Computed values

Within r2SCAN+U, Sr7CrTa4V4O24 (P-42m) (remark: the magnetic order is undecided) is found to have a net moment of 0.10 μB/atom.